Simulation summary

| Compound | Symmetry | Functional | Result |
|---|---|---|---|
| copper titanium molybdenum selenide (Cu6TiMoSe8) | #111 | r2SCAN | energy above the hull (EAH) 0.0 meV/atom; energy of cohesion 3.91 eV/atom; DOS(EF) 0.12 per eV per atom; γ_band 4.6 mJ/(mol K²); crystal density 5.48 g/cc |
| BaIn(BO3)F2 | #176 | r2SCAN | constant-volume heat capacity (Cv, 50 K) 40.8 J/(mol K); constant-volume heat capacity (Cv, 100 K) 81.6 J/(mol K); constant-volume heat capacity (Cv, 200 K) 125.6 J/(mol K); constant-volume heat capacity (Cv, 298 K) 148.8 J/(mol K); constant-volume heat capacity (Cv, 600 K) 179.2 J/(mol K); constant-volume heat capacity (Cv, 1000 K) 191.2 J/(mol K) |
| MnP2O6 | C2/c | r2SCAN+U | constant-volume heat capacity (Cv, 50 K) 24.3 J/(mol K); constant-volume heat capacity (Cv, 100 K) 61.2 J/(mol K); constant-volume heat capacity (Cv, 200 K) 112.5 J/(mol K); constant-volume heat capacity (Cv, 298 K) 144.0 J/(mol K); constant-volume heat capacity (Cv, 600 K) 190.8 J/(mol K); constant-volume heat capacity (Cv, 1000 K) 210.6 J/(mol K) |
| Mn-Pd-Au compound MnPd2Au | #225 | r2SCAN | energy above the hull (EAH) 64 meV/atom; energy of cohesion 4.06 eV/atom; DOS(EF) 0.23 per eV per atom; γ_band 2.16 mJ/(mol K²); crystal density 12.27 g/cc; E_form (SOC) -0.347 eV/atom |
| alpha-SrGe(PO4)2 | - | r2SCAN | S_vib at 50 K 12 J/(mol K); S_vib at 100 K 46 J/(mol K); S_vib at 200 K 121 J/(mol K); S_vib at 298 K 190 J/(mol K); S_vib at 600 K 349 J/(mol K); S_vib at 1000 K 487 J/(mol K) |
| Hf2TiNiPd3As4 | #6 | r2SCAN | energy above the hull (EAH) 13 meV/atom; energy of cohesion 4.97 eV/atom; DOS(EF) 0.09 per eV per atom; γ_band 2.3 mJ/(mol K²); crystal density 9.62 g/cc; E_form (SOC) -0.804 eV/atom |
| orthorhombic NaMnO2 | - | r2SCAN+U | constant-volume heat capacity (Cv, 50 K) 7.6 J/(mol K); constant-volume heat capacity (Cv, 100 K) 30.4 J/(mol K); constant-volume heat capacity (Cv, 200 K) 63.2 J/(mol K); constant-volume heat capacity (Cv, 298 K) 78.8 J/(mol K); constant-volume heat capacity (Cv, 600 K) 93.6 J/(mol K); constant-volume heat capacity (Cv, 1000 K) 97.6 J/(mol K) |
| FeCo6Zn | P-6m2 | r2SCAN | energy above the hull (EAH) 138 meV/atom; energy of cohesion 4.24 eV/atom; DOS(EF) 0.87 per eV per atom; γ_band 16.32 mJ/(mol K²); crystal density 8.86 g/cc |